{"compound": "TaBe2Si2", "space_group": "I4/mmm", "method": "r2SCAN", "unit cell volume (10 atoms) [Å³]": 127.4}
{"compound": "In3B2As5", "space_group": "R3m", "method": "optB86b-vdW", "cell volume (hexagonal axes) [Å³]": 679.4, "number of formula units Z": 3}
{"compound": "AlSc2Ga3N6", "space_group": "P3m1", "method": "MACE-MPA-0 (machine-learned potential)", "volume of the unit cell (12 atoms) [Å³]": 121.4}
{"compound": "Li3Pt2H12", "space_group": "P-4m2", "method": "r2SCAN", "cell volume (Z = 1) [Å³]": 139.7}